Q: What does r2SCAN+rVV10 give for monoclinic SrB<sub>2</sub>Cl<sub>8</sub> (C2/c)?
A: The hole eff. mass (b direction) is 8.5 m_0 and the hole band mass in a direction inclined at 8° to [100] is 40 m_0.

Q: What does DFT (r2SCAN) give for rhombohedral Sc<sub>4</sub>Co<sub>2</sub>NiZn (R-3m) (+1.5% [1-100] uniaxial strain)?
A: The average volume per atom is 16.0 Å3/atom.

Task: estimate the r2SCAN+rVV10 result for tetragonal YSi<sub>2</sub>(001) grown on cubic ZnSe(100) (remark: this method failed a lab check: work of separation).
Answer: interfacial work of separation 1.43 J m-2

Task: estimate the DFT (r2SCAN) result for tetragonal CaPd<sub>3</sub>Ge (P4mm).
Answer: 4d orbital population per Pd atom (occupied states) 9.4, centroid of the occupied Pd 4d PDOS (E<sub>F</sub> = 0) -3.14 eV, 4s orbital population per Ge atom (occupied states) 1.5, centroid of the occupied Ge 4s PDOS (E<sub>F</sub> = 0) -9.25 eV, 4p orbital population per Ge atom (occupied states) 2.9 and centroid of the occupied Ge 4p PDOS (E<sub>F</sub> = 0) -3.60 eV

Q: What does r2SCAN+rVV10 give for orthorhombic Ca<sub>2</sub>MnSb<sub>2</sub> (Cmc2<sub>1</sub>)?
A: The largest local spin moment inside an integration sphere is 4.18 μB and the energy by which the best altermagnetic configuration is favored over the best non-altermagnetic one is -34 meV per magnetic atom.

Task: estimate the DFT (r2SCAN) result for tetragonal MgCuAs (P4/nmm).
Answer: theoretical bandgap 0.12 eV

Q: What does hybrid DFT (HSE06) give for the Ca<sub>Y</sub>-V<sub>Y</sub> associate in C-type Y<sub>2</sub>O<sub>3</sub> (remark: the host may rearrange around Ca_Y–v_Y(+1); the host may rearrange around v_Y(+2); a lower state of v_Y(+2) may be missing)?
A: The binding energy E<sub>b</sub> for Ca<sub>Y</sub>[-] + V<sub>Y</sub>[2+] -> (Ca<sub>Y</sub>–V<sub>Y</sub>)[+] (energy released on pairing) is 0.73 eV.

Q: What does r2SCAN+rVV10 give for hexagonal Ti<sub>4</sub>C<sub>3</sub>As (P6<sub>3</sub>/mmc) (remark: doubtful: it includes the strain energy of another functional's geometry)?
A: The heat of formation is -1.07 eV atom⁻¹.